Calculated properties

[r2SCAN+rVV10] CsGd3CCl6 in C2/m: nearest-neighbour spacing d(C–C) = 1.43 angstrom, nearest-neighbour Gd–C distance = 2.21 angstrom, nearest-neighbour Gd–Cl distance = 2.73 angstrom, nearest-neighbour Cs–Cl distance = 3.46 angstrom
[LDA (VWN)] ScGe2SbTe5 in P3m1: theoretical energy gap = 0.45 eV
[DFT-r2SCAN] BaGa2Si2O8 in C2/c: electron polaron coupling constant α = 3.16, polaronic binding energy of a conduction electron = 149 meV, polaron-renormalized electron effective mass = 0.91 m0, α_h = 19.0, effective longitudinal optical phonon frequency = 45 meV
[mTASK] AgCN in R3m, (11-20) biaxial strain, ε_∥ = +1%, ε_⊥ = 0: directionally averaged hole effective mass (harmonic mean) = 1.924 m0
[PET-OMat-S (machine-learned potential)] Pd2CuAl3 in P-3m1: softest optical mode frequency at q = 0 (negative if unstable) = 83.35 1/cm
[PBEsol+SOC] Mn2RhB2 in Cmmm: magnetic moment = 1.11 μ_B/atom
[DFT-r2SCAN] BaAl(BO3)F2 in P-62c, at 600 K: 50% quantile of the κ_L-weighted phonon frequency distribution = 67 1/cm, 90% quantile of the κ_L-weighted phonon frequency distribution = 455 1/cm
[DFT-PBEsol] PuRhGa in P31m, neutral He at an interstitial site (He_i), 27-atom host supercell, chemical potentials taken from the elemental phases (remark: not the ground state): formation energy E_f = 2.53 eV
[r2SCAN+rVV10] CuNbN2 in R-3m: atomic volume = 12.3 Å³/atom
[DFT-r2SCAN] Y2TaNbGe2 in P-4m2: mean net atomic charge of Y from Bader analysis = 1.51 e, mean net atomic charge of Ta from Bader analysis = 0.37 e, mean net atomic charge of Nb from Bader analysis = 0.43 e, mean net atomic charge of Ge from Bader analysis = -1.90 e
[DFT-HSE06] Rb2LiAlH6 in Fm-3m: lattice parameter along the a axis = 8.065 angstrom, density = 2.670 g cm⁻³, avg. NN distance r_NN = 2.051 angstrom
[DFT-r2SCAN] Y6Mg2ON in Fm-3m: formation energy per atom = -1.08 eV atom⁻¹
[r2SCAN+rVV10] AuSe4S2Br2 in P-1: energy above the ground-state hull = 51 meV per atom, atomisation energy per atom = 2.67 eV atom⁻¹, density = 5.17 g cm⁻³, formation energy with SOC = -0.028 eV atom⁻¹
[r2SCAN with HSE06 band edges] Cd3ZnO4 in Pmn21, Pm on Cd's site, site 2a at 0 0.16 0, in the growth that favours it most (remark: further charges may be stable; Its formation energy is below zero at every Fermi level, so either the crystal takes up this defect in bulk, or a competing phase that would limit it isn't listed): energy of formation for net charge +1 with the electron chemical potential at the VBM = -1.83 eV
[r2SCAN+rVV10] C2H6N2O in P2_12_12_1: formation energy per atom = -0.43 eV atom⁻¹
[DFT-HSE06] CsPrS2 in R-3m: electronic DOS in a window of about ±0.2 eV centered on the Fermi energy = 0.656 states/eV per atom, DOS spin polarization near E_F = 100 %, highest spin moment of any atom = 2.031 Bohr magnetons